With r2SCAN, we obtain for gamma-orthorhombic B (at 600 K) an a-axis lattice thermal conductivity of 22 W m⁻¹ K⁻¹, a κ$_{lat}$ (b axis) of 15 W m⁻¹ K⁻¹ and a lattice thermal conductivity κ$_{l}$ in the c direction of 11 W m⁻¹ K⁻¹.
With r2SCAN, we obtain for monoclinic La$_{3}$AlCrS$_{7}$ (space group P2$_{1}$) (at 600 K) an a-axis lattice thermal conductivity of 0.59 W m⁻¹ K⁻¹, a κ$_{lat}$ (b axis) of 0.73 W m⁻¹ K⁻¹ and a lattice thermal conductivity κ$_{l}$ in the c direction of 0.63 W m⁻¹ K⁻¹.
With r2SCAN, we obtain for Ca2SeS (space group R-3m) (at 300 K) an a-axis lattice thermal conductivity of 10 W m⁻¹ K⁻¹, a κ$_{lat}$ (b axis) of 10 W m⁻¹ K⁻¹ and a lattice thermal conductivity κ$_{l}$ in the c direction of 9.7 W m⁻¹ K⁻¹.
With r2SCAN, we obtain for triclinic Y$_{3}$BiO$_{7}$ (space group P$\bar{1}$) (at 300 K) a κ$_{ph}$ of 3.2 W m⁻¹ K⁻¹, an isotopically pure lattice thermal conductivity of 3.2 W m⁻¹ K⁻¹, a polycrystalline lattice thermal conductivity (100 nm grain size) of 2.3 W m⁻¹ K⁻¹, a lattice thermal diffusivity of 1.3 mm²/s, a C$_{V}$ of 2.41 MJ/(m³ K) and a heat-capacity-weighted anharmonic linewidth-to-frequency ratio in percent of 3.4.